Computed values

Sr2MgWN4 [Pmmn, #59] by r2SCAN → electron effective mass along a 0.63 m_0, b-axis electron effective mass 1.2 m_0, effective mass of electrons along the crystallographic c axis 3.2 m_0
MoC3OS2Cl7 [Pc, #7] by r2SCAN+U+rVV10 → electron effective mass at 20° from the a axis 3.4 m_0, conduction-band effective mass at 20° from the normal to the (001) plane 5.5 m_0, b-axis electron effective mass 18 m_0
K2LiAlBi2 [Ibam, #72] by r2SCAN+rVV10 → electron effective mass along a 0.55 m_0, b-axis electron effective mass 0.66 m_0, effective mass of electrons along the crystallographic c axis 0.78 m_0
Rb3IrF7 [Cm] by r2SCAN → b-axis electron effective mass 37 m_0